{"formula": "Sr2MgZn2", "sg": "C2/c", "xc": "DFT (r2SCAN)", "interband ε2 (0.5 eV)": 104, "interband ε2 (0.75 eV)": 65, "interband ε2 (1 eV)": 38, "interband ε2 (1.25 eV)": 26, "interband ε2 (1.5 eV)": 17, "interband ε2 (2 eV)": 7.7}
{"formula": "BaCuSn3", "sg": "I4mm, tetragonal", "xc": "DFT (r2SCAN)", "width of hyperbolic range [eV]": 0.00, "mean interband ε2 from 800 to 2500 nm": 34}
{"formula": "Fe8O9(OH)6", "sg": "P1, triclinic", "xc": "r2SCAN+U+rVV10", "volume [Å³/atom]": 9.1}
{"formula": "Sc5Cu4Ag", "sg": "P4/mmm", "xc": "DFT (r2SCAN)", "reflectance (450 nm) [%]": 30, "reflectance (550 nm) [%]": 37, "reflectance (633 nm) [%]": 48, "reflectance (650 nm) [%]": 51}